* W(110)/Ti-terminated Mn5Si3-type Ti₅Si₃(101̄1) interface: r²SCAN+rVV10 ideal work of separation 4.45 J/m2, effective work of adhesion min(W_sep, 2γ_metal) 4.45 J/m2, Young contact angle θY 82 °, separation between the metal and substrate slabs 1.91 Å
* β-W(100)/cubic FeNi₃(100) interface: r²SCAN+rVV10 ideal work of separation 5.99 J/m2, shortest interatomic distance across the interface 2.40 Å, work function difference (film minus the substrate) 0.43 eV